Computed values

crystal	symmetry	system	method	mean isomer shift against CaSnO3 or SnO2 [mm/s]
orthorhombic Ag5 Ba1 Sn7	Imm2, No. 44	Mössbauer signal from 119Sn nuclei	r2SCAN	2.62
tetragonal La1 Sn6 Sr1	P4/mmm, No. 123	Mössbauer signal from 119Sn nuclei	r2SCAN	2.54
Y2Pt4AlSn3	P-4m2	119Sn Mössbauer spectrum	r2SCAN	1.43